Simulation summary

[HISS] ScCuSe2 in P3m1, (11-20) surface, 3.9 Å thick film (remark: doubtful: it includes the strain energy of another functional's geometry): surface energy per unit area = 0.41 J/m2
[r2SCAN] PdNiIn3 in P-3m1, (11-20) surface, 6.7 Å thick film: surface energy per unit area = 0.98 J/m2
[LDA] LaCo2Zn5 in Immm, (010) surface, 10.8 Å thick film (remark: doubtful: it includes the strain energy of another functional's geometry): surface energy per unit area = 1.46 J/m2
[r2SCAN] Ti6ZnSn in Pm-3, (210) surface: surface energy per unit area = 1.69 J/m2
[r2SCAN+rVV10] KTlGa2Te3 in C2/m, (11-1) surface: surface energy per unit area = 0.35 J/m2
[r2SCAN] TaVO4 in I41md, (100) surface: surface energy per unit area = 0.94 J/m2
[r2SCAN] ZrTi3CrMn3Fe4 in Cm, (101) surface: surface energy per unit area = 2.39 J/m2
[r2SCAN] Ti2V2C3 in C2/m, (001) surface, top layer V, then C: surface energy per unit area = 2.54 J/m2